| Formula | Symmetry | Theory | Electric field gradient V_zz at Ti [×10²¹ V/m²] | EFG asymmetry parameter η at the Ti site | Ti quadrupolar coupling constant C_Q (absolute value) [MHz] | Position of the highest-frequency peak in the titanium NQR spectrum [MHz] | Electric field gradient V_zz at Ga [×10²¹ V/m²] | EFG asymmetry parameter η at the Ga site |
|---|---|---|---|---|---|---|---|---|
| GaZn2Pt4Ti | P4/mmm | r2SCAN | 0.05 | 0.00 | 0.327 | 0.070 | 1.60 | 0.00 |